First-principles data

triclinic C$_8$H$_{19}$N$_2$O$_2$PS$_2$ in P$\bar{1}$
functional: r²SCAN+rVV10 shifted to the HSE06 gap
absorption threshold for vertical transitions at α = 1 μm⁻¹: 5.00 eV
computed absorption edge offset above E$_g$: 0.07 eV
absorption threshold for vertical transitions at α = 10 μm⁻¹: 5.07 eV
α$_{direct}$ at λ = 589 nm: 0.00 per μm
theoretical maximum power conversion efficiency of a 0.5 μm thick solar cell from direct absorption: 0.0 %

triclinic C$_{18}$H$_{18}$Bi$_2$Br$_6$S$_4$ in P$\bar{1}$
functional: r²SCAN+rVV10 shifted to the HSE06 gap
absorption threshold for vertical transitions at α = 1 μm⁻¹: 3.05 eV
computed absorption edge offset above E$_g$: 0.04 eV
absorption threshold for vertical transitions at α = 10 μm⁻¹: 3.05 eV
α$_{direct}$ at λ = 589 nm: 0.00 per μm
theoretical maximum power conversion efficiency of a 0.5 μm thick solar cell from direct absorption: 4.0 %

orthorhombic F$_3$NbO in Cmcm
functional: r²SCAN+rVV10 shifted to the HSE06 gap
absorption threshold for vertical transitions at α = 1 μm⁻¹: 4.04 eV
computed absorption edge offset above E$_g$: 0.00 eV
α$_{direct}$ at λ = 589 nm: 0.00 per μm
theoretical maximum power conversion efficiency of a 0.5 μm thick solar cell from direct absorption: 0.0 %

orthorhombic AgRbS in Cmcm
functional: r²SCAN+rVV10 shifted to the HSE06 gap
absorption threshold for vertical transitions at α = 1 μm⁻¹: 3.79 eV
computed absorption edge offset above E$_g$: 0.77 eV
absorption threshold for vertical transitions at α = 10 μm⁻¹: 4.05 eV
α$_{direct}$ at λ = 589 nm: 0.00 per μm
theoretical maximum power conversion efficiency of a 0.5 μm thick solar cell from direct absorption: 0.3 %

monoclinic CaCl$_5$InMn in C2/c
functional: r²SCAN+U+rVV10 shifted to the HSE06 gap
absorption threshold for vertical transitions at α = 1 μm⁻¹: 4.63 eV
computed absorption edge offset above E$_g$: 0.19 eV
absorption threshold for vertical transitions at α = 10 μm⁻¹: 4.85 eV
α$_{direct}$ at λ = 589 nm: 0.00 per μm
theoretical maximum power conversion efficiency of a 0.5 μm thick solar cell from direct absorption: 0.0 %

tetragonal Cl$_5$NbORb$_2$ in I4mm
functional: r²SCAN+rVV10 shifted to the HSE06 gap
absorption threshold for vertical transitions at α = 1 μm⁻¹: 3.66 eV
computed absorption edge offset above E$_g$: 0.46 eV
absorption threshold for vertical transitions at α = 10 μm⁻¹: 4.12 eV
α$_{direct}$ at λ = 589 nm: 0.00 per μm
theoretical maximum power conversion efficiency of a 0.5 μm thick solar cell from direct absorption: 0.8 %

trigonal F$_2$O$_6$P$_2$Pa in P$\bar{3}$m1
functional: r²SCAN+rVV10 shifted to the HSE06 gap
absorption threshold for vertical transitions at α = 1 μm⁻¹: 3.92 eV
computed absorption edge offset above E$_g$: 0.35 eV
absorption threshold for vertical transitions at α = 10 μm⁻¹: 7.73 eV
α$_{direct}$ at λ = 589 nm: 0.00 per μm
theoretical maximum power conversion efficiency of a 0.5 μm thick solar cell from direct absorption: 0.2 %

K2N2SO5 in Pnma
functional: r²SCAN shifted to the HSE06 gap
absorption threshold for vertical transitions at α = 1 μm⁻¹: 4.60 eV
computed absorption edge offset above E$_g$: 0.01 eV
absorption threshold for vertical transitions at α = 10 μm⁻¹: 4.64 eV
α$_{direct}$ at λ = 589 nm: 0.00 per μm
theoretical maximum power conversion efficiency of a 0.5 μm thick solar cell from direct absorption: 0.0 %

RbPbPS4 in P212121
functional: r²SCAN shifted to the HSE06 gap with spin–orbit coupling
absorption threshold for vertical transitions at α = 1 μm⁻¹: 3.02 eV
computed absorption edge offset above E$_g$: 0.13 eV
absorption threshold for vertical transitions at α = 10 μm⁻¹: 3.37 eV
α$_{direct}$ at λ = 589 nm: 0.00 per μm
theoretical maximum power conversion efficiency of a 0.5 μm thick solar cell from direct absorption: 3.9 %

monoclinic CmSbO$_4$ in P2$_1$/c
functional: r²SCAN shifted to the HSE06 gap
absorption threshold for vertical transitions at α = 1 μm⁻¹: 3.62 eV
computed absorption edge offset above E$_g$: 0.41 eV
absorption threshold for vertical transitions at α = 10 μm⁻¹: 5.18 eV
α$_{direct}$ at λ = 589 nm: 0.00 per μm
theoretical maximum power conversion efficiency of a 0.5 μm thick solar cell from direct absorption: 1.0 %

triclinic C$_{16}$H$_{13}$N$_3$S in P$\bar{1}$
functional: r²SCAN+rVV10 shifted to the HSE06 gap
absorption threshold for vertical transitions at α = 1 μm⁻¹: 3.18 eV
computed absorption edge offset above E$_g$: 0.10 eV
absorption threshold for vertical transitions at α = 10 μm⁻¹: 3.26 eV
α$_{direct}$ at λ = 589 nm: 0.00 per μm
theoretical maximum power conversion efficiency of a 0.5 μm thick solar cell from direct absorption: 2.9 %

Pu(SO4)(TeO3) in P21/c
functional: r²SCAN+rVV10 shifted to the HSE06 gap
absorption threshold for vertical transitions at α = 1 μm⁻¹: 3.18 eV
computed absorption edge offset above E$_g$: 0.07 eV
absorption threshold for vertical transitions at α = 10 μm⁻¹: 4.61 eV
α$_{direct}$ at λ = 589 nm: 0.00 per μm
theoretical maximum power conversion efficiency of a 0.5 μm thick solar cell from direct absorption: 2.9 %

orthorhombic GdO$_4$Ta in Cmc2$_1$
functional: r²SCAN shifted to the HSE06 gap
absorption threshold for vertical transitions at α = 1 μm⁻¹: 5.38 eV
computed absorption edge offset above E$_g$: 0.28 eV
absorption threshold for vertical transitions at α = 10 μm⁻¹: 5.74 eV
α$_{direct}$ at λ = 589 nm: 0.00 per μm
theoretical maximum power conversion efficiency of a 0.5 μm thick solar cell from direct absorption: 0.0 %

monoclinic Hg$_2$O$_4$S in P2/c
functional: r²SCAN+rVV10 shifted to the HSE06 gap
absorption threshold for vertical transitions at α = 1 μm⁻¹: 4.18 eV
computed absorption edge offset above E$_g$: 1.06 eV
absorption threshold for vertical transitions at α = 10 μm⁻¹: 4.44 eV
α$_{direct}$ at λ = 589 nm: 0.00 per μm
theoretical maximum power conversion efficiency of a 0.5 μm thick solar cell from direct absorption: 0.0 %

monoclinic AlBiO$_8$P$_2$ in C2/m
functional: r²SCAN shifted to the HSE06 gap
absorption threshold for vertical transitions at α = 1 μm⁻¹: 5.55 eV
computed absorption edge offset above E$_g$: 0.38 eV
absorption threshold for vertical transitions at α = 10 μm⁻¹: 5.71 eV
α$_{direct}$ at λ = 589 nm: 0.00 per μm
theoretical maximum power conversion efficiency of a 0.5 μm thick solar cell from direct absorption: 0.0 %

orthorhombic BeS$_2$Zn in Pmc2$_1$
functional: r²SCAN shifted to the HSE06 gap
absorption threshold for vertical transitions at α = 1 μm⁻¹: 4.71 eV
computed absorption edge offset above E$_g$: 0.31 eV
absorption threshold for vertical transitions at α = 10 μm⁻¹: 5.44 eV
α$_{direct}$ at λ = 589 nm: 0.00 per μm
theoretical maximum power conversion efficiency of a 0.5 μm thick solar cell from direct absorption: 0.0 %

BaZnAs2O7 in P21/c
functional: r²SCAN shifted to the HSE06 gap
absorption threshold for vertical transitions at α = 1 μm⁻¹: 5.66 eV
computed absorption edge offset above E$_g$: 0.52 eV
absorption threshold for vertical transitions at α = 10 μm⁻¹: 6.27 eV
α$_{direct}$ at λ = 589 nm: 0.00 per μm
theoretical maximum power conversion efficiency of a 0.5 μm thick solar cell from direct absorption: 0.0 %

C6H5AgN2O2S in P21/c
functional: r²SCAN+rVV10 shifted to the HSE06 gap
absorption threshold for vertical transitions at α = 1 μm⁻¹: 3.59 eV
computed absorption edge offset above E$_g$: 0.06 eV
absorption threshold for vertical transitions at α = 10 μm⁻¹: 3.66 eV
α$_{direct}$ at λ = 589 nm: 0.00 per μm
theoretical maximum power conversion efficiency of a 0.5 μm thick solar cell from direct absorption: 0.9 %

Mg14CoFeO16 in P4/mmm
functional: r²SCAN+U shifted to the HSE06 gap
absorption threshold for vertical transitions at α = 1 μm⁻¹: 5.14 eV
computed absorption edge offset above E$_g$: 1.84 eV
absorption threshold for vertical transitions at α = 10 μm⁻¹: 5.93 eV
α$_{direct}$ at λ = 589 nm: 0.00 per μm
theoretical maximum power conversion efficiency of a 0.5 μm thick solar cell from direct absorption: 0.0 %

orthorhombic Nb$_2$O$_{14}$S$_3$ in Pna2$_1$
functional: r²SCAN shifted to the HSE06 gap
absorption threshold for vertical transitions at α = 1 μm⁻¹: 4.78 eV
computed absorption edge offset above E$_g$: 0.03 eV
absorption threshold for vertical transitions at α = 10 μm⁻¹: 4.84 eV
α$_{direct}$ at λ = 589 nm: 0.00 per μm
theoretical maximum power conversion efficiency of a 0.5 μm thick solar cell from direct absorption: 0.0 %

triclinic C$_{12}$H$_{20}$N$_6$O$_2$ in P$\bar{1}$
functional: r²SCAN+rVV10 shifted to the HSE06 gap
absorption threshold for vertical transitions at α = 1 μm⁻¹: 5.71 eV
computed absorption edge offset above E$_g$: 0.13 eV
absorption threshold for vertical transitions at α = 10 μm⁻¹: 6.04 eV
α$_{direct}$ at λ = 589 nm: 0.00 per μm
theoretical maximum power conversion efficiency of a 0.5 μm thick solar cell from direct absorption: 0.0 %

rhombohedral CdO$_6$P$_2$Rb$_2$ in R$\bar{3}$m
functional: r²SCAN shifted to the HSE06 gap
absorption threshold for vertical transitions at α = 1 μm⁻¹: 5.25 eV
computed absorption edge offset above E$_g$: 0.23 eV
absorption threshold for vertical transitions at α = 10 μm⁻¹: 6.04 eV
α$_{direct}$ at λ = 589 nm: 0.00 per μm
theoretical maximum power conversion efficiency of a 0.5 μm thick solar cell from direct absorption: 0.0 %

K2CoWO2(PO4)2 in P41212
functional: r²SCAN+U shifted to the HSE06 gap
absorption threshold for vertical transitions at α = 1 μm⁻¹: 3.67 eV
computed absorption edge offset above E$_g$: 0.03 eV
absorption threshold for vertical transitions at α = 10 μm⁻¹: 4.56 eV
α$_{direct}$ at λ = 589 nm: 0.00 per μm
theoretical maximum power conversion efficiency of a 0.5 μm thick solar cell from direct absorption: 0.6 %

monoclinic C$_5$H$_{11}$NO$_5$ in Cc
functional: r²SCAN+rVV10 shifted to the HSE06 gap
absorption threshold for vertical transitions at α = 1 μm⁻¹: 7.01 eV
computed absorption edge offset above E$_g$: 0.08 eV
absorption threshold for vertical transitions at α = 10 μm⁻¹: 7.36 eV
α$_{direct}$ at λ = 589 nm: 0.00 per μm
theoretical maximum power conversion efficiency of a 0.5 μm thick solar cell from direct absorption: 0.0 %